DFT results

Ta2WMo2O14 (010) surface in Pmn21; band alignment in G0W0 (on r²SCAN's bands); surface ionisation energy by G0W0 8.96 eV; surface electron affinity by G0W0 at the most stable face 5.69 eV